DFT results

Compound & Symmetry & Case & Method & Result & lab value \\
\hline
MgCuAs & Pnma & - & HSE06 hybrid DFT & theoretical band gap 0.14 eV & - \\
blue gold (In$_{2}$Au) & - & -2% equibiaxial strain in (001) & DFT (PBEsol) & phonon-induced electrical resistivity parallel to the basal plane at 300 K 7.412 micro-ohm cm; c-axis electron-phonon resistivity at 300 K 6.765 micro-ohm cm; electron-phonon coupling constant λ 0.380; electron mean free path λ (300 K) 16.35 nm & unstrained In2Au (Fm-3m): resistivity 6.3 μΩ cm (273 K) \\